Computed values

formula & symmetry & case & functional & remark & result & experiment \\
\hline
Er5Ni3Al3Ge4 & Pmmn, #59 & - & DFT (r2SCAN) & - & mean Bader charge (Er) 1.50 e; mean Bader charge (Ni) -1.16 e; mean Bader charge (Al) 0.75 e; mean Bader charge (Ge) -1.56 e & - \\
AgMn4AsTe3(010) & Pmm2, #25 & - & r²SCAN+rVV10 & - & surface energy 0.67 J/m2 & - \\
cerium(III) oxyfluoride (CeOF) & P4/nmm, #129 & - & r²SCAN+U shifted to the HSE06 gap & - & refractive index at 589 nm (across c) 1.84; refractive index at 589 nm (along c) 1.81 & - \\
IrPd3Cu4 & P4/mmm, #123 & - & DFT (r2SCAN) & - & resistivity at 300 K 14.2 μΩ cm & - \\
Rb2Zn2BeSe4 & Ibam, #72 & - & hybrid DFT (HSE06) & - & formation energy -1.05 eV/atom & - \\
BiSb3Te3S3 & Cm & electrons & HSE06+SOC & - & highest power factor over relaxation time (with a coefficient of at least 100 microvolt per K, 300 K) 1.9 ×10¹⁰ W/(m K² s); highest power factor over relaxation time (with a coefficient of at least 100 microvolt per K, 600 K) 7.0 ×10¹⁰ W/(m K² s); highest power factor over relaxation time (with a coefficient of at least 100 microvolt per K, 900 K) 22 ×10¹⁰ W/(m K² s) & - \\
Sr2CuSi & Amm2 & - & rev-vdW-DF2 & - & density of states within about 0.2 eV of the Fermi level 0.568 states/eV per atom; mean Fermi velocity 3.471 10⁵ m/s & - \\
Mg2ZnP2 & P3m1 & interstitial Mg & r²SCAN with HSE06 band edges & further charges may be stable & transition level above valence band (+1/0) 1.46 eV; transition level below conduction band (+1/0) 0.19 eV & - \\
Be4Te3Se & P-4m2 & interstitial Be & r²SCAN with HSE06 band edges & further charges may be stable & unpaired electrons (charge +2) 0.00; unpaired electrons (charge +1) 1; unpaired electrons (charge 0) 0.00 & - \\
Sr2PdAu3Ga4 & P-4m2, #115 & - & DFT (r2SCAN) & - & states at Fermi level with spin-orbit coupling 0.45 per eV per atom & - \\
Lu2InSn3O6 & C2/m, #12 & -3% equibiaxial strain in (010), other strain components zero & DFT (PBEsol) & - & lowest optical phonon at the zone centre (negative if imaginary) 27.63 cm⁻¹ & - \\
Mg2ZnSeS2 & Cmc21 & Zn vacancy, in the growth that favours it most & r²SCAN with HSE06 band edges & - & formation energy with Fermi level at valence band top (charge +4) 1.52 eV; formation energy with Fermi level at valence band top (charge +3) 1.06 eV; formation energy with Fermi level at valence band top (charge +2) 0.83 eV; formation energy with Fermi level at valence band top (charge +1) 2.04 eV; formation energy with Fermi level at valence band top (charge 0) 2.65 eV; formation energy with Fermi level at valence band top (charge -1) 3.98 eV & - \\
TaMnB4 & P6/mmm & - & DFT (r2SCAN) & - & site moments (Ta) -0.04 μB; site moments (Mn) 2.92 μB & - \\
barium trisulfide (BaS3) & P21212, #18 & holes & r²SCAN+SOC & The undoped crystal's own electrons and holes change the coefficient by 10 μV/K or more up to 10¹⁸ per cm³ at 900 K, and the second set's often at heavier doping and lower temperature too. Those values hang on the gap, and on giving electrons and holes the same relaxation time. r2SCAN usually makes a gap too narrow. HSE06 gives these bands a gap of 1.98 eV & Seebeck coefficient at 600 K (doping 1e+18 per cm³) 740 μV/K; Seebeck coefficient at 600 K (doping 1e+19 per cm³) 542 μV/K; Seebeck coefficient at 600 K (doping 1e+20 per cm³) 344 μV/K; Seebeck coefficient at 600 K (doping 1e+21 per cm³) 151 μV/K & - \\
Ag4Br2Cl2F & C2/m, #12 & - & r²SCAN+rVV10 & - & electrons per atom (filled shells, Ag 4d) 9.8; band centre from the Fermi level (filled shells, Ag 4d) -2.57 eV; electrons per atom (filled shells, Br 4p) 5.4; band centre from the Fermi level (filled shells, Br 4p) -2.99 eV; electrons per atom (filled shells, Cl 3p) 5.5; band centre from the Fermi level (filled shells, Cl 3p) -3.12 eV & - \\
YFe2B2 & I4/mmm & - & DFT (r2SCAN) & - & shear modulus 87 GPa; Young's modulus 217 GPa & - \\
cubic BaTiO3 & Pm-3m & -2.4% biaxial strain in the (001) plane, other dimensions held & hybrid DFT (HSE06) & - & calculated smallest direct gap 3.323 eV & unstrained BaTiO3 (Pm-3m): band gap = 3.41 eV (thermal gap from high-temperature equilibrium conductivity (above 600 C), conductivity minimum vs PO2) \\
Ca2Co2N3 & C2/m, #12 & - & DFT (PBEsol) & - & magnetic moment 0.00 μB/atom & - \\
La5Bi2O12(110) & C2/m, #12 & terminated by half a layer of LaO2, with 2 O beneath & DFT (r2SCAN) & - & outer atoms move out from slab middle (O) -0.18 Å; outer atoms move out from slab middle (La) -0.49 Å & - \\
CaPb3W4O16 & P-4, #81 & - & DFT (r2SCAN) & - & density 7.86 g/cm³; energy above competing phases 5 meV/atom; cohesive energy 5.94 eV/atom & - \\
Sr8Sb4OF2 & I4/mmm, #139 & - & r²SCAN+SOC & - & undoped Seebeck coefficient (a, 600 K) -168 μV/K; undoped Seebeck coefficient (a, 900 K) -126 μV/K; undoped Seebeck coefficient (c, 600 K) -969 μV/K; undoped Seebeck coefficient (c, 900 K) -646 μV/K & - \\
Sr2Mg2GeSi & P4mm & - & DFT (r2SCAN) & - & bulk over shear modulus 1.32; longitudinal sound speed 5.10 km/s; transverse sound speed 3.13 km/s; mean sound speed 3.46 km/s; Debye temperature 348 K; minimum lattice thermal conductivity 0.72 W/(m K) & - \\
potassium iron disulfide (KFeS2) & C2/c, #15 & - & DFT (r2SCAN) & - & electron effective mass 5.10 m_e & - \\
K2SrNpF8 & Pmmm, #47 & - & DFT (r2SCAN) & - & effective density of valence states at 300 K 1.1e+21 per cm³; distance to the next valence band of its spin 0.02 eV; distance to the valence top of the other spin 1.77 eV & - \\
Ti4Ru3Zn & Pmmm & 99Ru Mössbauer spectrum & DFT (r2SCAN) & - & mean isomer shift against Ru metal 0.08 mm/s & - \\
Cu2AlSi2 & P-3m1 & - & DFT (PBEsol) & - & calculated band gap 0.00 eV & - \\
Rh2SbTe2 & P63/mmc & - & r²SCAN+rVV10 & - & resistivity times mean free path along worst axis 32.3 ×10⁻¹⁶ Ω m² & - \\
Fe2Ni6Ge & C2/m, #12 & - & DFT (r2SCAN) & - & magnetisation 1.11 T; spin polarisation at Fermi level -54 % & - \\
HfTiCu2Si4 & P4mm, #99 & - & DFT (r2SCAN) & - & states at the Fermi level 0.41 per eV per atom & - \\
Zr3FeRh2 & P4/mmm, #123 & - & hybrid DFT (HSE06) & doubtful & volume 17.6 Å³/atom & - \\
MgScSi6 & P4/mmm, #123 & at the lattice parameters of MgScGa6 & SOGGA11 & - & density of states within about 0.2 eV of the Fermi level 0.377 states/eV per atom & - \\
YAuAgIn & F-43m, #216 & - & DFT (PBEsol) & without LO-TO splitting & highest zone-center phonon 159 cm-1 & - \\